DFT results

| crystal | symmetry | method | remark | energy of mixing from HfB2 and VB2 in the P6/mmm structure [meV/atom] |
|---|---|---|---|---|
| Hf2VB6 | R-3m | PBE | doubtful: it includes the strain energy of another functional's geometry | 60.29 |